According to r2SCAN, the (010) surface of orthorhombic Nb7B6C3 in No. 65 (top layer NbC, then NbC and Nb) has a work function of 3.14 eV. At the r²SCAN+rVV10 level, the tetragonal AlGaAs2(100) [zincblende (110)]/tetragonal InGaAs2(112) [zincblende (110)] heterojunction, coincidence cell 3 (remark: not checked against measurements) shows a valence offset (film less substrate) of -0.39 eV and a conduction offset (film less substrate) of 0.75 eV.